Computed values

Crystal & Space group & Theory & Result \\
\hline
LiNO2 & Imm2, no. 44 & MACE-MPA-0 (machine-learned potential) & conventional cell volume 85.66 Å³; number of atoms in the cell 8 \\
CaSnS2 & P4/mmm, no. 123 & PET-OMat-S (machine-learned potential) & unit cell volume (Z = 1) 97.29 Å³ \\
Ga28Al3AsO48 & P1, no. 1 & r²SCANh & conventional cell volume 832.0 Å³; number of atoms in the cell 80 \\
PbMnPAs & P3m1 & LDA & volume of the conventional unit cell (4 atoms) 78.36 Å³ \\
Ba2SnSbO6 & Fm-3m, no. 225 & GGA-PBEsol & conventional cell volume 583.5 Å³; number of atoms in the cell 40; volume per atom 14.59 Å³ \\
RhCo & R-3m & GGA-PBEsol & cell volume V (hexagonal axes) 74.04 Å³; number of formula units Z 3 \\
TiPt2 & Cmmm, no. 65 & GGA-PBEsol & conventional cell volume (Z = 4) 178.7 Å³ \\
Nd3Se4 & I-43d & r²SCAN+rVV10 & cell volume V 707.0 Å³; number of atoms in the cell 28; volume per atom 25.25 Å³ \\
Y4NiCu3Si4 & P63/mmc, no. 194 & r²SCAN & conventional cell volume 443.5 Å³; number of formula units Z 2; volume per atom 18.48 Å³ \\
SrNbNO2 & Ima2, no. 46 & rev-vdW-DF2 & cell volume V (20 atoms) 272.9 Å³ \\
SiTe2Se2 & Pca21 & r²SCAN+rVV10 & cell volume 1201 Å³; number of formula units Z 8 \\
Re2CoSi & F-43m & PET-OMat-S (machine-learned potential) & volume of the conventional unit cell 216.0 Å³; number of atoms in the cell 16 \\
Ta2TiC3 & I4/mmm, no. 139 & GGA-PBE & conventional cell volume 131.0 Å³; number of atoms in the cell 12 \\
Er4EuFe2B7 & Cmmm & PBE+U & cell volume 432.9 Å³; number of formula units Z 2 \\
ScIrO4 & P21/c, no. 14 & r²SCAN & volume of the conventional unit cell 268.1 Å³; number of formula units Z 4 \\
Be2AlB2 & R-3m, no. 166 & r²SCAN & conventional cell volume (hexagonal axes, 30 atoms) 269.7 Å³; volume per atom 8.990 Å³ \\